hybrid DFT (HSE06) gives C8H19N2O2PS2 (space group P-1) a calculated minimum vertical gap between the valence and conduction bands of 4.95 eV and a bandgap calculated with spin–orbit coupling (SOC) of 4.92 eV.

hybrid DFT (HSE06) gives BeMg2P2 (space group P6_3/mmc) an enthalpy of formation of -0.58 eV/atom.

PET-OMat-S (machine-learned potential) gives an indium substitutional on palladium in CuPd3Ba8 (space group R-3m) (1 of 6 replaced) an energy of substitution of 1.04 eV.

DFT (r2SCAN) gives orthorhombic barium metaniobate (space group C222_1) a hole Fröhlich coupling constant of 6.28 and an averaged LO-phonon energy ELO of 70 meV.

DFT (r2SCAN) predicts that the (10-10) surface of AlB2-type gadolinium diboride (top layer half a plane of Gd, then B) has a magnetization integrated within the sphere around each topmost Gd atom of 7.05 Bohr magnetons.

r2SCAN+rVV10 with HSE06 band edges predicts that Ta on Zr's site in 1T-ZrS2 (space group P-3m1) (in the growth that favours it most) has a formation energy with the Fermi level at midgap of 0.00 eV.

r2SCAN+rVV10 predicts that manganese thiocyanate (space group C2/m) has a K0 of 23 GPa.

DFT (r2SCAN) predicts that Ru2B3 (space group P63/mmc) (at 10 GPa) has a dilatation ΔV/V of -2.981 %.

r2SCAN+rVV10 gives C14H24CuN2O10S4 (space group P-1) a stiffness coefficient c24 of 7.7 GPa, a stiffness coefficient c25 of 5.7 GPa, a stiffness coefficient c26 of 4.5 GPa, a stiffness coefficient c34 of -1.0 GPa, a stiffness coefficient c35 of -1.9 GPa and a stiffness coefficient c36 of -1.2 GPa.

r2SCAN+SOC predicts that a neutral molybdenum-on-tantalum antisite defect (site 3 of 3) in Mo3Ta5 (space group P4/mmm) (32 atoms/cell) has a near-Fermi-level density of states (DOS, window half-width ≈ 0.4 eV) of 0.850 states/eV per atom.

r2SCAN+U+rVV10 gives C6H10BaNiO11 (space group Cc) a stiffness coefficient c46 of 0.7 GPa.

DFT (r2SCAN) gives a Ti contact on O-terminated diamond(100) an interface energy E_int of -6.46 J m-2.

DFT (r2SCAN) gives the (010) surface of ZnNiErSi2 (space group Cmmm) (non-spin-polarized) a work function φ of 4.19 eV.

DFT (r2SCAN) predicts that YMg2Cr3S8 (space group R-3m) (at 300 K) has a grain-interior phonon thermal conductivity parallel to a at 100 nm grain size of 5.8 W/m-K, a b-axis lattice thermal conductivity of a single 100 nm grain of 5.8 W/m-K and a c-axis κph within one 100 nm crystallite of 6.0 W/m-K.

r2SCAN+rVV10 gives simple cubic elemental bismuth a convex hull distance ΔE_hull of 48 meV per atom, a cohesive energy of 2.50 eV/atom, a mass density of 10.2 g/cm^3 and a ΔEf with SOC of 0.101 eV/atom. When Bi (R-3m) is measured, the cohesive energy is 208 kJ/mol (enthalpy of atomization) and the density is 9.807 g/cm³ (293 K).

r2SCAN+U predicts that RhPt2CuO6 (space group Cmmm) has an enthalpy of formation of -0.75 eV/atom.

HSE06+SOC gives electrons in GaBaAsO (space group P6_3mc) a maximum power factor per unit relaxation time (PF/τ) at room temperature of 8.1 ×10¹⁰ W/(m K² s), a maximum power factor per unit relaxation time (PF/τ) at 600 K of 17 ×10¹⁰ W/(m K² s) and a maximum power factor per unit relaxation time (PF/τ) at 900 K of 24 ×10¹⁰ W/(m K² s).

hybrid DFT (HSE06) predicts that Cs2CaS2 (space group Ibam) (on the lattice of Cs2CaSe2) has a calculated energy gap of 3.15 eV.

DFT (r2SCAN) gives NbTiSi (space group Pnma) a stiffness coefficient c11 of 246 GPa, a stiffness coefficient c12 of 135 GPa, a stiffness coefficient c13 of 83.9 GPa, a stiffness coefficient c22 of 227 GPa, a stiffness coefficient c23 of 109 GPa and a stiffness coefficient c33 of 327 GPa.

DFT (r2SCAN) predicts that the (001) surface of Ga3Co4Ge (space group P4/mmm) (top layer half a plane of Ge, then Co) has a magnetization integrated within the sphere around each topmost Co atom of 0.37 Bohr magnetons.

DFT (r2SCAN) predicts that LaAuIn4 (space group Cmcm) has a K0 of 65 GPa.

PET-OMAD-S (machine-learned potential) gives B7PAs2Sb4 (space group R3m) an enthalpy of formation of 0.22 eV/atom.

DFT (r2SCAN) predicts that SnZnPr (space group P6_3/mmc) has a modulus of rigidity (G) of 46.7 GPa, a tensile modulus of 114 GPa, a Poisson's ratio (μ) of 0.21, a mass density of 7.12 g/cm^3, a modulus of hydrostatic compression of 64.4 GPa and a Ranganathan–Ostoja-Starzewski anisotropy index of 0.51.

r2SCAN+rVV10 gives HfMnTe4 (space group P2/m) a monolayer thickness excluding van der Waals radii of 3.49 angstrom, a d_interlayer (bulk) of 6.53 angstrom and a closest interlayer contact distance of 3.90 angstrom.

DFT (r2SCAN) gives GaIrMnTi (space group I-4m2) a per-atom electron population of the occupied Ti(3d) states of 2.9, an occupied Ti 3d band centre relative to the VBM of -2.41 eV, a per-atom electron population of the occupied Mn(3d) states of 5.6, an occupied Mn 3d band centre relative to the VBM of -3.08 eV, a per-atom electron population of the occupied Ir(5d) states of 8.0 and an occupied Ir 5d band centre relative to the VBM of -3.44 eV.

DFT (r2SCAN) gives IrCr3V4 (space group P4/mmm) a main component Vzz of the EFG tensor at V of -0.16 ×10²¹ V/m², a magnitude of CQ(V) of 0.195 MHz and a maximum vanadium nuclear quadrupole resonance (NQR) frequency of 0.041 MHz.

HSE06+SOC gives electrons in CuYCaSe3 (space group Cmcm) a 900 K Seebeck coefficient when doped to 1e+18 carriers per cubic centimeter of -597 μV K⁻¹, a 900 K Seebeck coefficient when doped to 1e+19 carriers per cubic centimeter of -399 μV K⁻¹, a 900 K Seebeck coefficient when doped to 1e+20 carriers per cubic centimeter of -209 μV K⁻¹ and a 900 K Seebeck coefficient when doped to 1e+21 carriers per cubic centimeter of -68 μV K⁻¹.

DFT (r2SCAN) predicts that Sc3RhAl3Ge2 (space group P-62m) has a per-atom electron population of the occupied Sc(3d) states of 1.9, a band center ε_3d − EF of occupied Sc states of -2.37 eV, a per-atom electron population of the occupied Rh(4d) states of 8.4, a band center ε_4d − EF of occupied Rh states of -3.32 eV, a per-atom electron population of the occupied Al(3p) states of 2.3 and a band center ε_3p − EF of occupied Al states of -3.93 eV.

r2SCAN+rVV10 with HSE06 band edges predicts that Fd-3m C(110) on P-4m2 CdZnTe2(100) [zincblende (110)] has a conduction band offset (film relative to the substrate) of 3.39 eV.

hybrid DFT (HSE06) predicts that an aluminum substitutional on zinc (site 2 of 3) in GaZn5Ca6 (space group C2/m) (1 of 15 replaced) has an energy of substitution of -0.08 eV.

DFT (r2SCAN) predicts that TaZrBiO6 (space group P-31c) has a F_vib including zero-point energy at 50 K of 61 meV per atom, a F_vib including zero-point energy at 100 K of 58 meV per atom, a F_vib including zero-point energy at 200 K of 46 meV per atom, a F_vib including zero-point energy at 298 K of 26 meV per atom, a F_vib including zero-point energy at 600 K of -72 meV per atom and a F_vib including zero-point energy at 1000 K of -258 meV per atom.

DFT (r2SCAN) predicts that the (001) surface of Al3Fe2 (space group I4/mmm) (14.2 Å slab) has a near-Fermi-level density of states (DOS, window half-width ≈ 0.2 eV) of 0.661 states/eV per atom and a maximum local spin moment of 0.019 Bohr magnetons.